First-principles data

## Al9Sb7Te3 (Imm2, no. 44)
r²SCAN+rVV10 results
conventional cell volume (Z = 4): 2367 Å³
volume per atom: 31.15 Å³

## Bi4NiPtRu2Ti4 (I-4, no. 82)
HSE06 results
conventional cell volume (Z = 2): 472.0 Å³
volume per atom: 19.67 Å³

## Bi2GeS4 (I-4m2, no. 119)
PET-OMat-S (machine-learned potential) results
conventional cell volume (14 atoms): 351.6 Å³

## AsCd2GeP3Si (P1, no. 1)
PET-MAD-S 1.6+D3(BJ) (machine-learned potential) results
conventional cell volume: 177.1 Å³
number of formula units Z: 1